{"compound": "chalcopyrite cadmium tin diarsenide", "system": "dilute Si solute", "method": "r2SCAN+rVV10", "remark": "it replaces Sn", "heat of solution at saturation [eV]": 0.14, "change of volume [Å³ per solute atom]": -17.9}